Formula & Space group & Functional & Remark & Result \\
\hline
rhombohedral lanthanum tungsten nitride & - & DFT (r2SCAN) & signs depend on the cell's orientation & linear electrooptic coefficient r51 (ionic term) -14.9 pm/V; linear electrooptic coefficient r33 (ionic term) -13.2 pm/V; linear electrooptic coefficient r13 (ionic term) -6.55 pm/V; linear electrooptic coefficient r22 (ionic term) -6.81 pm/V \\
CuAlGeTe4 & I-4 & r2SCAN and r2SCAN+rVV10 & signs depend on the cell's orientation & linear electrooptic coefficient r63 (ionic term) 0.81 pm/V; linear electrooptic coefficient r41 (ionic term) 0.56 pm/V; linear electrooptic coefficient r51 (ionic term) 1.32 pm/V; linear electrooptic coefficient r13 (ionic term) 0.11 pm/V \\